PBE+D3(BJ) predicts that Hf3NbS8 (P2/m) has a unit cell volume of 247.3 Å³ and a number of atoms in the cell of 12.